DFT results

Calculations on a vacant selenium site in trigonal Ca3S2Se (P-3m1) with r2SCAN with HSE06 band edges (remark: further charges may be stable) yield a FWHM at 300 K of the luminescence from electron capture by a centre of charge +2 of 0.41 eV.
Calculations on petalite (AlLiO10Si4) with DFT-r2SCAN yield an energy above the ground-state hull of 4 meV/atom, a cohesive energy E_c of 6.29 eV per atom and a ρ_calc of 2.38 g/cm³. When it is measured, the density is 2.4 g/cm³ (petalite).
With DFT-r2SCAN, we obtain for orthorhombic B2C3Th2 (Pnnm) (remark: metallic, and in good metals electrons carry most of the heat) a Pugh ratio (K/G) of 1.69, a longitudinal wave speed c_L of 5.72 km s⁻¹, a shear-wave speed c_s of 3.29 km s⁻¹, an average sound velocity of 3.65 km s⁻¹, a Debye characteristic temperature of 454 K and a minimum lattice thermal conductivity of 1.2 W/m-K.
Calculations on tetragonal Co3CrMn4 (P4/mmm) with DFT-r2SCAN yield an unscreened Drude ħω_p of 2.73 eV, a smallest principal value of unscreened ħω_p of 2.39 eV, a lowest plasmon energy of 9.18 eV, a solar energy absorption of an opaque layer of 45 %, a T_vis of a 10 nm film of 20 % and a spectral width of the indefinite-permittivity range of 0.00 eV.
With DFT-PBEsol, we obtain for the orthorhombic F2KNO (100) surface (Pnma) (10.3 Å film) a surface electron affinity of 3.42 eV.
Calculations on tetragonal GeSiTa2Zr2 (P4mm) with DFT-r2SCAN yield a lowest ω_opt(Γ) (< 0 if imaginary) of 46.14 1/cm.
With DFT-HSE06, we obtain for tetragonal BaPtCm2O5 (P4/mbm) a calculated E_g of 3.93 eV.
With r2SCAN+rVV10, we obtain for La3Y3ScSe8 (R-3m) an intensity reflection coefficient at 450 nm of 10 %, an intensity reflection coefficient at 550 nm of 14 %, an intensity reflection coefficient at 633 nm of 14 % and an intensity reflection coefficient at 650 nm of 16 %.
Calculations on cubic F12Mn3Rb4Sr (Im-3m) with r2SCAN+U shifted to the HSE06 gap yield a RI (long-wavelength limit) of 1.48, a high-frequency dielectric constant ε_∞ of 2.19, a RI at 589 nm of 1.49, a V_d of 81, a direct absorption onset at α = 1 μm⁻¹ of 6.55 eV and a calculated optical absorption onset relative to E_g of 1.56 eV.
With r2SCAN with HSE06 band edges, we obtain for a zinc self-interstitial in monoclinic Ba2O3Zn (C2/c) (remark: further charges may be stable) a transition level (+2/0) above E_v of 2.97 eV and a transition level (+2/0) below E_c of 1.44 eV.
With r2SCAN+U and HSE06, we obtain for hexagonal CoN3Sr3 (P6_3/m) a static relative permittivity of 13.8.
With DD-RSH-CAM, we obtain for a vacant oxygen site in monoclinic AgGeO5Sb (C2/c) (site 4e at 0 0.08 0.25) an acceptor level (0/-1) above E_v of 3.33 eV and a double acceptor level (-1/-2) above E_v of 3.59 eV.